Calculated properties

Se1 Te1 (P1), negative charge carriers (e⁻)
functional: HSE06 with spin–orbit coupling
Seebeck coefficient at 300 K (doping 1e+18 per cm³): -314 μV/K
Seebeck coefficient at 300 K (doping 1e+19 per cm³): -147 μV/K
Seebeck coefficient at 300 K (doping 1e+20 per cm³): -74 μV/K
Seebeck coefficient at 300 K (doping 1e+21 per cm³): -47 μV/K

Ag4 In1 Sc5 (P4/mmm)
functional: DFT (r2SCAN)
density of states within about 0.2 eV of the Fermi level: 0.724 states/eV per atom

Ge2 O8 Pa1 Sm1 (I4̄m2)
functional: DFT (r2SCAN)
mean electron mass: 34.00 m_e

Mg2ZnO3 (I4/mmm), +2.4% uniaxial strain along [110], other dimensions held
functional: AM05
energy relative to the unstrained cell: 4.198 meV/atom
uniaxial stress, positive in tension: 5.781 GPa

As3 S2 Te1 Y6 (C2/m)
functional: DFT (r2SCAN)
band centre from the Fermi level (filled shells, Te 5s): -12.87 eV
electrons per atom (filled shells, Te 5p): 4.5
band centre from the Fermi level (filled shells, Te 5p): -4.45 eV
electrons per atom (filled shells, S 3p): 4.8
band centre from the Fermi level (filled shells, S 3p): -5.16 eV

Zn5Hg3S8 (P3m1), on the lattice of Cd5Hg3S8
functional: DFT (r2SCAN)
lowest optical phonon at the zone centre (negative if imaginary): 20.51 cm⁻¹

Am4 N5 Y1 (I4/m)
functional: DFT (r2SCAN)
resistivity times mean free path along worst axis: 29.1 ×10⁻¹⁶ Ω m²
spin polarisation of current: 100 %

F1 O5 Rb1 U2 (P4/mmm)
functional: hybrid DFT (HSE06)
sizes of the largest moments within atomic spheres (U): 0.90 μB